Calculated properties

With r²SCAN, we obtain for the titanium gallium antimonide TiGaSb in P4/nmm a DOS near E_F (about ±0.2 eV) of 0.802 states/eV per atom, a direction-averaged ω_p of 4.358 eV, an ab-plane unscreened plasma frequency of 4.696 eV, a free-carrier plasma energy in the c direction of 3.585 eV, a ρ × λ (directional average) of 11.06 10⁻¹⁶ Ω m² and a basal-plane ρλ of 9.944 10⁻¹⁶ Ω m².